Simulation summary

Ca$_{3}$N [P6$_{3}$/mcm]; r2SCAN+rVV10; daylight transmittance of a 10 nm film: 83 %; hyperbolic bandwidth: 0.00 eV; mean interband ε″ (800–2500 nm): 12